DFT results

[r2SCAN meta-GGA] Sr₃Au₄Ge₄ (Immm, #71): volume of the unit cell (Z = 2) = 517.9 Å³
[DFT (PBEsol)] SrLi (Pm-3m, #221): unit cell volume (2 atoms) = 73.23 Å³
[DFT (PBEsol)] Sr₄Pd₃PtAs₄ (C2, #5): cell volume V (24 atoms) = 544.8 Å³
[MACE-MPA-0 (machine-learned potential)] MnCr₂PbSe₆ (R3, #146): unit cell volume (hexagonal axes, 30 atoms) = 684.2 Å³